Compound  Symmetry  System  Functional  Remark  Result
KLa5Zn2Ge2O6  P-3m1  -  DFT (r2SCAN)  -  density ρ 5.88 g/cc; cohesive energy of the solid 5.41 eV atom⁻¹; total density of states (TDOS) at E_F 0.215 per eV per atom
CaCrNpO6  P-31c, No. 163  -  r2SCAN+U  -  V/N 13.3 Å³ per atom
Al5As2P3  R3m  -  hybrid DFT (HSE06)  -  E_f -0.69 eV atom⁻¹
Ba2Si3O8  P21  +1.5% biaxial strain in the (001) plane  r2SCAN+D3(BJ)-ATM  without LO-TO splitting  maximum zone-center phonon frequency (no LO-TO splitting) 1164 1/cm
NaLaCr2O8  I-4m2  -  DFT (r2SCAN)  -  conduction-band density-of-states effective mass 1.3 m₀; conduction band effective density of states N_c at room temperature 3.9e+19 cm⁻³; energy offset of the second conduction band from the first 0.39 eV; effective mass of holes 5.3 m₀; valence-band density-of-states effective mass 7.0 m₀; N_V (300 K) 4.6e+20 cm⁻³
Ca6IrSb2  P-62m, No. 189  -  r2SCAN+rVV10  -  calculated E_g 0.00 eV
Hg2Ni3TeO8  P2/c, No. 13  -  r2SCAN+U  -  E_f -1.01 eV atom⁻¹
CaAc2NpO6  P21/c, No. 14  -  r2SCAN+U  -  V_zz(Ca) 1.28 ×10²¹ V/m²; asymmetry parameter of the electric field gradient at Ca 0.15; Ca quadrupolar coupling constant C_Q (absolute value) 1.26 MHz; frequency of the uppermost Ca NQR line 0.269 MHz; V_zz(Ac) -32.1 ×10²¹ V/m²; asymmetry parameter of the electric field gradient at Ac 0.64
BN(0001) (layered boron nitride structure) covered by Sc(0001)  -  -  r2SCAN+rVV10 with HSE06 band edges  -  electron barrier height 2.02 eV
CsK2CoO2  I4/mmm, No. 139  -  DFT (r2SCAN)  -  density ρ 3.72 g/cc; E_compound − E_competing phases -22 meV atom⁻¹; cohesive energy of the solid 3.35 eV atom⁻¹
CdAlSbS  R3m, No. 160  point defect Al_Cd, in the growth environment that most promotes this defect  r2SCAN+rVV10 with HSE06 band edges  -  defect formation enthalpy with the Fermi energy at midgap 0.35 eV
CrMn3P4  Pm, No. 6  -  DFT (r2SCAN)  -  shortest Mn–P distance 2.34 Å; shortest Cr–P distance 2.39 Å